Computed values

Task: estimate the r2SCAN result for Fe5Sn [C2/m].
Answer: volume 13.1 Å³/atom

Q: What does HSE06 give for B migration by the interstitial mechanism in WS2 (bulk 2H, charge -1) (remark: this method missed its lab check)?
A: The migration barrier (within the (0 0 1) plane) is 1.80 eV.

Q: What does r2SCAN give for Sc₈Fe₂Al [C2/m, #12]?
A: The plasma frequency is 1.36 eV, the rms Fermi velocity is 1.57 ×10⁵ m/s, the resistivity times mean free path is 45.2 ×10⁻¹⁶ Ω m², the lowest plasma frequency is 1.31 eV, the highest plasma frequency is 1.46 eV and the resistivity times mean free path along best axis is 42.8 ×10⁻¹⁶ Ω m².

Q: What does r2SCAN give for Os-189 Mossbauer data on Ca₂OsIO₆ [C2/m, #12]?
A: The isomer shift against a source of ¹⁸⁹Ir (Os) is -1.74 mm/s.

Q: What does HSE06 + SOC give for electrons in Na3RhCl6 [P-31c]?
A: The Seebeck coefficient at 600 K (doping 1e+18 per cm³) is -758 μV/K, the Seebeck coefficient at 600 K (doping 1e+19 per cm³) is -559 μV/K, the Seebeck coefficient at 600 K (doping 1e+20 per cm³) is -361 μV/K and the Seebeck coefficient at 600 K (doping 1e+21 per cm³) is -163 μV/K.

Q: What does r2SCAN give for Tl₂HfTe₃O₁₂ [R-3m, #166]?
A: The field gradient Vzz (Te) is -17.0 ×10²¹ V/m² and the field gradient's asymmetry (Te) is 0.31.

Q: What does r2SCAN+rVV10 give for Ag2ScAlSe4 [Pmn21]?
A: The energy above hull is 101 meV/atom, the cohesive energy is 4.04 eV/atom and the density is 4.90 g/cm³.

Task: estimate the r2SCAN+rVV10 with HSE06 band edges result for antisite selenium on the germanium sublattice in Tl₂GeSe₃ [P-1, #2] (growth conditions most conducive to defect formation).
Answer: formation energy with Fermi level in mid gap 0.98 eV

Q: What does r2SCAN give for the (11-1) facet of MgH₄C₄O₆ [C2/c, #15] (outermost layer MgH, subsurface 2 O)?
A: The outer atoms move out from slab middle (H) is -0.04 Å and the outer atoms move out from slab middle (Mg) is -0.44 Å.

Q: What does r2SCAN give for ScPdSn [P-62c, #190]?
A: The theoretical band gap is 0.00 eV.

Task: estimate the r2SCAN+rVV10 result for CaSnI4 [C2/m].
Answer: rms displacement at 298 K (I, a) 0.152 Å, rms displacement at 298 K (I, b) 0.149 Å and rms displacement at 298 K (I, c) 0.160 Å

Task: estimate the r2SCAN+U shifted to the HSE06 gap result for Li₃VF₆ [C2/c, #15].
Answer: onset of direct absorption at 1 per μm 7.11 eV, theoretical onset above band gap 3.47 eV, onset of direct absorption at 10 per μm 7.21 eV, direct absorption at 589 nm 0.00 per μm and efficiency of an ideal solar cell 0.5 μm thick by direct absorption 0.2 %

Q: What does r2SCAN give for Gd2Cu2In [P4/mbm]?
A: The states at the Fermi level is 0.48 per eV per atom.

Task: estimate the r2SCAN result for Ca₂RhPt₃Sb₄ [P-4m2, #115].
Answer: interband ε2 (3 eV) 9.3 and interband ε2 (5 eV) 8.4

Q: What does r2SCAN+rVV10 give for As₂₇Ge₂₇S₂₆Se₂₀ glass (remark: a learned potential made the glass)?
A: The harmonic heat capacity (100 K) is 0.237 J/(g K), the harmonic heat capacity (150 K) is 0.297 J/(g K), the harmonic heat capacity (200 K) is 0.330 J/(g K), the harmonic heat capacity (250 K) is 0.349 J/(g K), the harmonic heat capacity (300 K) is 0.360 J/(g K) and the harmonic heat capacity (400 K) is 0.373 J/(g K).

Q: What does r2SCAN give for carbon in an interstitial position in Ta₅Ge₃ [I4/mcm, #140]?
A: The binding energy of one added C atom is -1.43 eV, the volume that one added C atom takes up is 6.7 Å³ and the change of the cell's net moment with one C atom added is 0.00 μB.